Simulation summary

crystal & symmetry & method & remark & result \\
\hline
Sr(PF6)2 & P-4m2 & r2SCAN+rVV10 & - & unit-cell volume 204.1 Å³; number of formula units Z 1; volume per atom 13.61 Å³ \\
Bi2O9Si3 & P63/m & r2SCANh & - & cell volume (Z = 2) 383.6 Å³ \\
BaPRu2Si & I4mm & DFT (PBEsol) & - & unit cell volume (10 atoms) 192.8 Å³; volume per atom 19.28 Å³ \\
fcc Pt & - & r2SCAN, at 300 K with vibrations & - & volume of the conventional unit cell 61.72 Å³; number of atoms in the cell 4; volume per atom 15.43 Å³ \\
Fe2B2O5 & P-1 & PBE+D3 & D3 may have made this false & conventional cell volume (Z = 2) 176.4 Å³ \\
As2MgZn2 & P-3m1 & r2SCAN+rVV10 & - & volume of the conventional unit cell (Z = 1) 93.95 Å³; volume per atom 18.79 Å³ \\
Y2SeO5 & Aem2 & rVV10 & - & volume of the conventional unit cell (Z = 8) 942.0 Å³; volume per atom 14.72 Å³ \\
In2GaAl3P6 & P-4m2 & DFT (r2SCAN) & - & unit cell volume 265.2 Å³; number of atoms in the cell 12 \\
L12 LaSn3 & - & SCAN & - & unit cell volume 109.5 Å³; number of atoms in the cell 4; volume per atom 27.37 Å³ \\
CCoN2 & R-3m & DFT (r2SCAN) & - & volume of the unit cell (hexagonal axes, Z = 3) 106.6 Å³ \\
CGd2O & R-3m & DFT (r2SCAN) & - & unit cell volume (hexagonal axes) 192.0 Å³; number of formula units Z 3 \\
Te3Y & Cmcm & PBE+D3(BJ) & - & volume of the conventional unit cell 460.4 Å³; number of atoms in the cell 16 \\
BaMg2Sb2 & P-3m1 & DFT (LDA) & - & cell volume V 153.2 Å³; number of formula units Z 1 \\
Li3NbS4 & P-43m & DFT (PBE) & - & unit cell volume 232.3 Å³; number of atoms in the cell 8; volume per atom 29.03 Å³ \\
Mo2N3V & P63/mmc & SevenNet-0 (machine-learned potential) & - & volume of the unit cell (Z = 2) 117.0 Å³; volume per atom 9.753 Å³ \\
BaHg2O2 & C2/m & r2SCAN+rVV10 & - & cell volume V (Z = 2) 245.0 Å³ \\
CrF6Re & I4/mmm & r2SCAN+U & - & cell volume V (Z = 2) 264.0 Å³ \\
CrLaMnO8Sr3 & Amm2 & r2SCAN+U & - & unit-cell volume (Z = 2) 365.4 Å³; volume per atom 13.05 Å³ \\
CuGaSn & F-43m & DFT (PBEsol) & - & cell volume V (12 atoms) 224.9 Å³ \\
Bi2GaIn & R3m & vdW-DF3-opt1 & - & volume of the unit cell (hexagonal axes) 420.9 Å³; number of atoms in the cell 12 \\
As2Cu4Na & R-3m & DFT (r2SCAN) & - & volume of the conventional unit cell (hexagonal axes) 341.0 Å³; number of atoms in the cell 21 \\
Si7Sn & Cm & DFT (PBEsol) & - & volume of the unit cell 345.1 Å³; number of atoms in the cell 16; volume per atom 21.57 Å³ \\
OSc2Se & R-3m & DFT (r2SCAN) & - & cell volume V (hexagonal axes) 184.0 Å³; number of atoms in the cell 12 \\
hafnon (HfO4Si) & - & BEEF-vdW & - & cell volume 263.8 Å³; number of atoms in the cell 24 \\
O4RuTi & I41md & DFT (PBEsol) & - & volume of the conventional unit cell (24 atoms) 248.3 Å³ \\
YFeRhSi2 & I-4m2 & r2SCAN+rVV10 & - & conventional cell volume 154.4 Å³; number of formula units Z 2 \\
Bi2Ru & C2/m & DFT (PBEsol) & - & volume of the unit cell 296.1 Å³; number of formula units Z 4 \\
SeTi & Pnma & DFT (r2SCAN) & - & unit-cell volume (8 atoms) 140.8 Å³ \\
LiNiP & P4/nmm & DFT (r2SCAN) & - & volume of the conventional unit cell (Z = 2) 79.50 Å³ \\
BiFeO3 & R3c & SevenNet-0 (machine-learned potential) & not the ground state & cell volume (hexagonal axes) 388.0 Å³; number of atoms in the cell 30 \\
UMoC2 & Pnma & DFT (PBEsol) & - & volume of the unit cell (Z = 4) 194.9 Å³; volume per atom 12.18 Å³ \\
PdRh2Se4 & Fd-3m & DFT (r2SCAN) & - & conventional cell volume 1125 Å³; number of atoms in the cell 56 \\